DFT results

| Compound | Space group | Theory | Result |
|---|---|---|---|
| Zn2MgY2 | P4/mbm | DFT-r2SCAN | cell volume V (Z = 2) 232.7 Å³; volume per atom 23.27 Å³ |
| Ga2ZnLa | P4/mmm | DFT-PBEsol | cell volume V 84.30 Å³; number of atoms in the cell 4 |
| FeNbB2 | Pnma | DFT-r2SCAN | cell volume V 161.6 Å³; number of atoms in the cell 16 |
| La2NS | I4/mcm | DFT-r2SCAN | cell volume V (16 atoms) 354.2 Å³ |
| SnCdRb2Te4 | I-42m | DFT-HSE06 | cell volume V 603.2 Å³; number of atoms in the cell 16; volume per atom 37.70 Å³ |
| AlGa3Ti2 | Cmmm | DFT-r2SCAN | cell volume V 184.8 Å³; number of formula units Z 2 |
| CuNiZr4 | P4/mcc | DFT-r2SCAN | cell volume V 224.0 Å³; number of formula units Z 2; volume per atom 18.67 Å³ |
| Ni5CoTe8 | F-43m | DFT-PBEsol | cell volume V 1165 Å³; number of formula units Z 4 |
| TiHfO4 | I-4m2 | DFT-PBE | cell volume V (12 atoms) 155.2 Å³; volume per atom 12.93 Å³ |
| SnZrSr2O6 | P4/mmm | DFT-PBEsol | cell volume V 137.5 Å³; number of formula units Z 1 |
| HfSnGeSi3N8 | Pm | DFT-PBEsol | cell volume V 174.7 Å³; number of atoms in the cell 14 |
| tetragonal MoB | - | SCAN+rVV10 | cell volume V 163.7 Å³; number of formula units Z 8 |
| Bi2Sn2S5 | Cm | AM05 | cell volume V 472.1 Å³; number of formula units Z 2 |
| Pd2Zn6Al | C2/m | DFT-r2SCAN | cell volume V 261.4 Å³; number of atoms in the cell 18; volume per atom 14.52 Å³ |
| NiAs-type SnPt | - | DFT-r2SCAN | cell volume V 81.20 Å³; number of atoms in the cell 4 |
| La4PdPtN4 | Cmmm | DFT-r2SCAN | cell volume V 357.0 Å³; number of atoms in the cell 20 |
| BeNaH3 | Cmcm | DFT-r2SCAN | cell volume V (Z = 4) 282.4 Å³ |
| Bi2Y2O | C2/m | r²SCAN+rVV10 | cell volume V 510.2 Å³; number of atoms in the cell 20 |
| AlYF6 | Fm-3m | PET-MAD-S 1.6 (machine-learned potential) | cell volume V 505.5 Å³; number of atoms in the cell 32; volume per atom 15.80 Å³ |
| zinc-blende ZnSe | F-43m | Stillinger-Weber (force field) | cell volume V (8 atoms) 182.2 Å³ |
| PbSi2CGe2 | P3m1 | PET-OMat-S (machine-learned potential) | cell volume V 125.8 Å³; number of formula units Z 1; volume per atom 20.96 Å³ |
| InAg2Lu | I4/mmm | OFR2 | cell volume V 157.8 Å³; number of formula units Z 2 |
| In3Os | P4_2/mnm | r²SCAN+rVV10 | cell volume V (Z = 4) 359.3 Å³ |
| Cu4PbCa3As4F4 | I4mm | DFT-HSE06 | cell volume V (Z = 2) 556.2 Å³; volume per atom 17.38 Å³ |
| NaBeBO3 | P21/c | r²SCAN+rVV10 | cell volume V 229.7 Å³; number of formula units Z 4 |
| LiIBr2 | P63/mmc | vdW-DF3-opt1 | cell volume V 238.9 Å³; number of formula units Z 2 |
| Co6BaAs4 | P-6m2 | DFT-PBE | cell volume V 156.8 Å³; number of atoms in the cell 11 |
| AgTaS3 | P-1 | DFT-r2SCAN | cell volume V (10 atoms) 216.1 Å³ |
| Co4Ag3 | R-3m | PET-OMat-S (machine-learned potential) | cell volume V (hexagonal axes, Z = 3) 293.0 Å³ |
| Al3U | Pm-3m | r²SCAN+D3 | cell volume V (4 atoms) 77.44 Å³; volume per atom 19.36 Å³ |
| In4BiSb3 | P-43m | DFT-r2SCAN | cell volume V (Z = 1) 288.3 Å³; volume per atom 36.03 Å³ |
| rock salt SrS | - | MS2 | cell volume V 218.6 Å³; number of atoms in the cell 8 |